Calculated properties

With r2SCAN + SOC, we obtain for p-type carriers in ZrP₂ (zirconium diphosphide) (Pnma) (remark: The undoped crystal's own electrons and holes change the coefficient by 10 μV/K or more up to 10²¹ per cm³ at 300 K, up to 10²¹ at 600 K and up to 10²¹ at 900 K, and the second set's often at heavier doping and lower temperature too. Those values, of which some even have their sign reversed, hang on the overlap, and on giving electrons and holes the same relaxation time. r2SCAN can close a real gap. HSE06 gives these bands no gap) a 300 K Seebeck coefficient when doped to 1e+20 carriers per cubic centimeter of -3 μV K⁻¹ and a 300 K Seebeck coefficient when doped to 1e+21 carriers per cubic centimeter of -2 μV K⁻¹.

Measurements on Fe0.2Co0.8 (alloy) find a saturation moment per atom of 1.95 μB. Calculations on Co₄Fe (I4/mmm) with r2SCAN + SOC yield a magnetization due to electron spin of 2.21 T.

With N12, we obtain for a neutral vacancy on the Mg sublattice (V_Mg) (site 2 of 3) in Sc₂Mg₃SiO₈ (Cm) (28-atom cell) a net spin magnetization integrated over the cell of 2 μ_B and a maximum local spin moment of 0.655 μ_B.

Calculations on Sr₃Ti₂O₇(001) (I4/mmm)/Cu₂HgSiTe₄(001) (I4̄2m) with r2SCAN+rVV10 yield a separation work of 0.663 J/m², a d_min (film–substrate) of 1.92 Å and an interface dipole barrier of -2.00 eV.